Calculated properties

At the r²SCAN level, monoclinic TiTa2Al9 (C2/m) shows a unit cell volume of 375.0 Å³, a number of atoms in the cell of 24 and a volume per atom of 15.62 Å³.
According to GGA-PBE, cubic Er6Ni7Al16 (Fm-3m) has a unit cell volume of 1891 Å³, a number of atoms in the cell of 116 and a volume per atom of 16.30 Å³.